DFT results

tetragonal Nb₂Se (P4/nmm)
functional: DFT-r2SCAN
ω_log (r2SCAN): 12.0 meV
r2SCAN London penetration depth λ_L in the clean limit: 94 nm
intrinsic coherence length ξ_0 from r²SCAN: 32 nm
r2SCAN superconducting gap anisotropy on the Fermi surface: 66 %
r2SCAN-calculated λ × mean-squared phonon energy: 237 meV²

monoclinic OsRhAs₂ (P2₁/m)
functional: DFT-r2SCAN
ω_log (r2SCAN): 7.5 meV
r2SCAN London penetration depth λ_L in the clean limit: 78 nm
intrinsic coherence length ξ_0 from r²SCAN: 161 nm
r2SCAN superconducting gap anisotropy on the Fermi surface: 107 %
r2SCAN-calculated λ × mean-squared phonon energy: 102 meV²